Calculated properties

According to vdW-DF3-opt2, δ-diyttrium trisulfide (P21/m) has a conventional cell volume (30 atoms) of 702.0 Å³. At the SevenNet-l3i5 (machine-learned potential) level, GePtO4 (I41md) shows a cell volume of 255.8 Å³ and a number of formula units Z of 4.